Simulation summary

Q: What does revPBE+D3(BJ) give for Cd3Hg2S4Se (R3m)?
A: The unit cell volume (hexagonal axes, 30 atoms) is 778.7 Å³.